Computed values

Calculations on Ba2NiAuAs2 (P-6m2) with PBEsol+DMFT yield a Sommerfeld constant of 12.414 mJ/(mol K²).

Calculations on Mg4PtAu3Sb4 (P-43m) with r²SCAN yield a mean linear thermal expansivity at room temperature of 13.07 ppm/K, a Grüneisen coefficient at a temperature of 300 K of 1.880, a constant-pressure heat capacity (Cp) at room temperature of 293.5 J/(mol K) and a S at 298.15 K of 454.7 J/(mol K).

Calculations on Sr4Pd2Ag3 (C2/m) with r²SCAN yield a convex hull distance ΔE_hull of 93 meV/atom, a cohesive energy of 3.01 eV atom⁻¹, a density of states at the Fermi level of 0.50 per eV per atom, a γ_band of 10.53 mJ/(mol K²) and a volumetric mass density of 5.76 g/cc.

With r2SCAN+rVV10, we obtain for Co5PtSe12 (C2/m) a convex hull distance ΔE_hull of 68 meV/atom, a cohesive energy of 3.84 eV atom⁻¹, a density of states at the Fermi level of 0.56 per eV per atom, a γ_band of 23.8 mJ/(mol K²), a volumetric mass density of 7.09 g/cc and a ΔH_f (incl. SOC) of -0.310 eV atom⁻¹.

With r2SCAN+rVV10, we obtain for a-(In2O3)0.628(Ga2O3)0.142(MgO)0.23 (remark: a learned potential made the glass) a vibrational entropy at 300 K of 2.57 k_B per atom and a zero-point vibrational energy (ZPVE) of 62.5 meV/atom.

With PET-MAD, harmonic, at constant volume, on a structure that the potential relaxed and DFT didn't, we obtain for MgPNS2 (I4_1cd) a harmonic phonon heat capacity at 298 K calculated with a machine-learned potential of 95.0 J/(mol K).

With PET-MAD, harmonic, on a structure that the potential relaxed and DFT didn't, we obtain for InAl2TiO6 (R32) an upper-to-lower edge frequency ratio of the lowest phonon band gap (machine-learning potential, 1 if no gap) of 1, a zero-point vibrational energy (ZPVE) from a machine-learning interatomic potential of 77.1 meV/atom and a MLIP vibrational entropy S_vib at 298 K of 156 J/(mol K).

With r2SCAN+rVV10, we obtain for GeAs3 (R-3m) a convex hull distance ΔE_hull of 72 meV/atom, a cohesive energy of 3.28 eV atom⁻¹, a density of states at the Fermi level of 0.23 per eV per atom, a γ_band of 2.16 mJ/(mol K²) and a volumetric mass density of 5.78 g/cc.